VAs2O7 (P2_1); r2SCAN+U; conventional cell volume (Z = 2): 275.0 Å³
Ru6Ir (P-3m1); r²SCAN; conventional cell volume (14 atoms): 191.2 Å³
Cs6NiO4 (P6_3mc); PBE+U; conventional cell volume: 655.4 Å³; number of atoms in the cell: 22; volume per atom: 29.79 Å³
AgRh2Ir3As4Te8 (P-3); r2SCAN+rVV10; conventional cell volume (Z = 2): 772.2 Å³
PbPt2S3Se3 (Cm); rev-vdW-DF2; conventional cell volume (18 atoms): 400.6 Å³; volume per atom: 22.25 Å³
Cs2RbSn3I9 (P-3m1); PET-OMAD-S (machine-learned potential); conventional cell volume: 689.2 Å³; number of atoms in the cell: 15
Zr2Ru5InSi2 (P4/mbm); r²SCAN; conventional cell volume: 312.6 Å³; number of formula units Z: 2
BiInSe3 (R3m); r2SCAN+rVV10; conventional cell volume (hexagonal axes, 15 atoms): 407.7 Å³
Mg2TeH2 (I4/mmm); r2SCAN-L; conventional cell volume: 144.6 Å³; number of formula units Z: 2
ScFe3C (Pm-3m); r²SCAN; conventional cell volume: 60.00 Å³; number of atoms in the cell: 5
In2Ga3P3O3 (Pmm2); MACE-MPA-0 (machine-learned potential); conventional cell volume: 230.9 Å³; number of formula units Z: 1; volume per atom: 20.99 Å³
VAg3 (Pm-3m); PET-OMat-S (machine-learned potential); conventional cell volume (4 atoms): 70.44 Å³
NiCuAg5Zn (Pmmm); MACE-MPA-0 (machine-learned potential); conventional cell volume (8 atoms): 127.4 Å³
Co5Cu2 (R-3m); SevenNet-l3i5 (machine-learned potential); conventional cell volume (hexagonal axes, 21 atoms): 235.6 Å³
VMo5 (Cmmm); WC; conventional cell volume: 181.0 Å³; number of formula units Z: 2
BeCd3S2Te2 (R3m); HSE; conventional cell volume (hexagonal axes): 646.9 Å³; number of formula units Z: 3
CaHgP2O7 (P-1); r²SCAN; conventional cell volume (22 atoms): 270.8 Å³
BaLaCuS2Se (Cmcm); GGA-PBEsol; conventional cell volume: 614.5 Å³; number of formula units Z: 4
HfTiIr (Imma); GAM; conventional cell volume: 207.5 Å³; number of atoms in the cell: 12
W3Tc (Fm-3m); r²SCAN; conventional cell volume: 248.3 Å³; number of formula units Z: 4
Zn4Se3Te (P3m1); GGA-PBEsol; conventional cell volume: 190.2 Å³; number of formula units Z: 1; volume per atom: 23.77 Å³
InAl4Sb5 (R3m); GGA-PBEsol; conventional cell volume (hexagonal axes): 910.2 Å³; number of formula units Z: 3
SnZn4Se2Te3 (R3m); GGA-PBEsol; conventional cell volume (hexagonal axes): 753.7 Å³; number of formula units Z: 3
Mn2(SO4)3 (P1); r2SCAN+U; conventional cell volume (34 atoms): 436.2 Å³